DFT results

Task: estimate the r²SCAN result for Mg<sub>4</sub>La<sub>2</sub>AuAg (space group Amm2) (biaxially strained by +3.6% in the (010) plane).
Answer: longest distance from Ag to its first shell of neighbours 3.247 Å and strain normal to the (010) plane -4.597 %